crystal, symmetry, functional, result
Ca3RhZn2, Pnma, r2SCAN, unit cell volume (Z = 4) 611.3 Å³; volume per atom 25.47 Å³
CaPtSi2, Cmcm, r2SCAN, unit cell volume 297.9 Å³; number of atoms in the cell 16
ordered In0.375Al0.625N, Pm, r2SCAN, unit cell volume 195.4 Å³; number of atoms in the cell 16
InGa2BAs4, P3m1, PET-OMat-S (machine-learned potential), unit cell volume (8 atoms) 181.2 Å³; volume per atom 22.65 Å³
YNi2Si2, I4/mmm, PBEsol, unit cell volume 145.6 Å³; number of formula units Z 2
Mg2Pd3Ga, P-3m1, r2SCAN+SOC, unit cell volume (Z = 1) 90.78 Å³
La2Pd6Al, R-3m, PBEsol, "unit cell volume (hexagonal axes, 27 atoms) 500.3 Å³"
WCo2Ni6, C2/m, r2SCAN, unit cell volume (18 atoms) 198.5 Å³
In2GaAlAs2N2, Pm, PBE, unit cell volume 153.9 Å³; number of formula units Z 1
orthorhombic ZnGeN2, Pna21, CHGNet 0.3.0+D3(BJ) (machine-learned potential), unit cell volume 182.4 Å³; number of formula units Z 4; volume per atom 11.40 Å³
NaCl-type lanthanum monotelluride, -, PBE, unit cell volume 272.6 Å³; number of atoms in the cell 8
Cu2RhAl3, P4/mmm, r2SCAN, unit cell volume (Z = 1) 78.22 Å³; volume per atom 13.04 Å³